Calculated properties

We ran r²SCAN on AgO (silver monoxide) (I4₁/a) (remark: without LO-TO splitting) and found that its maximum zone-center phonon frequency (no LO-TO splitting) is 552 1/cm.